Simulation summary

With r²SCAN, we obtain for In<sub>4</sub>GeO<sub>4</sub> (space group #82) a net magnetic moment per formula unit of 0.00 μB.
Calculations on Na<sub>2</sub>Hg<sub>3</sub>F<sub>12</sub> (space group #12) with r²SCAN yield a net magnetic moment per formula unit of 0.00 μB.
With HSE06, we obtain for Rb<sub>2</sub>TeS<sub>4</sub> (space group #12) a net magnetic moment per formula unit of 0.00 μB.
Calculations on CsCoF<sub>3</sub> (space group #194) with r2SCAN+U (remark: the magnetic order is undecided) yield a net magnetic moment per formula unit of 3.0 μB.
Calculations on NbOF3 (space group Cm) with r2SCAN+rVV10 yield a net magnetic moment per formula unit of 0.00 μB.
Calculations on MgTiO<sub>3</sub> (space group #155) with r2SCAN+U yield a net magnetic moment per formula unit of 0.00 μB.
Calculations on Ca<sub>14</sub>LaMg (space group #123) with r²SCAN yield a net magnetic moment per formula unit of 0.00 μB.
Calculations on NiHgF<sub>3</sub> (space group #221) with PBEsol (remark: another spin order may be lower) yield a net magnetic moment per formula unit of 2.06 μB.